formula	space group	theory	optical reflectivity R at 450 nm [%]	optical reflectivity R at 550 nm [%]	optical reflectivity R at 633 nm [%]	optical reflectivity R at 650 nm [%]
MoFe3	Fm-3m	r²SCAN	55	57	56	56
WNiRh	Imm2	r²SCAN	60	61	62	61
AlZnZr₂	I4/mmm	r²SCAN	48	48	52	52
CaNi2Al3	P6/mmm	r²SCAN	49	44	47	47
Al₄GaCa₅Si₅	P6̄m2	r²SCAN	44	39	37	36
Sc4Pt3Al16	P4/mmm	r²SCAN	55	57	56	57
Sr2In7Sn	P-4m2	r²SCAN	68	61	57	58
NiY₆Te₅	C2/m	r²SCAN+rVV10	31	26	25	25